Computed values

KAlTe2 (I4/mcm, No. 140), temperature: 300, grain: 20 / Boltzmann equation in PBEsol / isotropic average of κph at T = 300 K from the Peierls-Boltzmann equation at the PBEsol level 1.83 W m-1 K-1 / smallest principal value of the PBEsol BTE lattice thermal conductivity tensor at 300 K 0.92 W m-1 K-1 / ratio of κph in the most conductive direction to that in the least conductive (300 K, Boltzmann equation, PBEsol) 3.95 / PBEsol-BTE average phonon linewidth normalized by frequency at 300 K 2.06 % / fraction of lattice thermal conductivity due to wave-like tunneling at 300 K from the Boltzmann transport equation with PBEsol 3.56 % / directionally averaged κL at 300 K for 20 nm grains from the PBEsol phonon BTE 1.06 W m-1 K-1